Simulation summary

PBEsol run on FrRbK2OCl2 (I4mm) (remark: doubtful) finished: reciprocal of the direction-averaged inverse hole effective mass = 1.539 m_0
LDA run on Pb2SBr2 (R-3m, No. 166) finished: reciprocal of the direction-averaged inverse hole effective mass = 0.479 m_0, G_Hill = 15.27 GPa, Young's modulus (Voigt–Reuss–Hill average) = 39.52 GPa, elastic stiffness coefficient c11 = 59.31 GPa, elastic stiffness coefficient c12 = 20.16 GPa
PBEsol run on BeCd2SSe2 (Imm2, No. 44) finished: reciprocal of the direction-averaged inverse hole effective mass = 0.262 m_0, G_Hill = 20.85 GPa, Young's modulus (Voigt–Reuss–Hill average) = 56.32 GPa, isotropic Poisson ratio (VRH) = 0.351, longitudinal acoustic velocity (polycrystalline average) = 4.205 km/s
PBEsol+D3(BJ) run on Ca2ZnO3 (P-3m1, No. 164) finished: reciprocal of the direction-averaged inverse hole effective mass = 0.854 m_0, G_Hill = 71.14 GPa, Young's modulus (Voigt–Reuss–Hill average) = 183.9 GPa, elastic stiffness coefficient c11 = 242.6 GPa, elastic stiffness coefficient c12 = 115.7 GPa
PBEsol run on CuAlSeS (Pm, No. 6) (remark: doubtful) finished: reciprocal of the direction-averaged inverse hole effective mass = 0.868 m_0
r2SCAN+D3(BJ) run on Sb2SSe2 (R3m, No. 160), two-dimensional crystal, 1 layer finished: reciprocal of the direction-averaged inverse hole effective mass = 0.677 m_0
PBEsol run on ScIn3Si4O14 (R-3m, No. 166) finished: reciprocal of the direction-averaged inverse hole effective mass = 1.283 m_0, G_Hill = 114.4 GPa, Young's modulus (Voigt–Reuss–Hill average) = 297.6 GPa, highest phonon frequency at q = 0 for the cell used in the calculation = 844.6 cm⁻¹, isotropic Poisson ratio (VRH) = 0.300, longitudinal acoustic velocity (polycrystalline average) = 8.335 km/s
PBEsol run on ordered MgGe2Te0.5SSe1.5 (Cm, No. 8) finished: reciprocal of the direction-averaged inverse hole effective mass = 0.377 m_0, G_Hill = 32.15 GPa, Young's modulus (Voigt–Reuss–Hill average) = 81.87 GPa, highest phonon frequency at q = 0 for the cell used in the calculation = 270.3 cm⁻¹, isotropic Poisson ratio (VRH) = 0.273, longitudinal acoustic velocity (polycrystalline average) = 4.548 km/s